Compound; Case; Method; G₀W₀(r²SCAN) bandgap [eV]; Smallest direct QP gap between same-spin bands from single-shot GW on r2SCAN [eV]; Energy separation between spin-up and spin-down conduction band edges from one-shot GW on r2SCAN [eV]; Quasiparticle spin splitting of the VB edge in r²SCAN-based G_0W_0 [eV]
spinel cobalt rhodite; start: r²SCAN; G0W0 from r²SCAN; 1.87; 1.90; 0.00; 0.00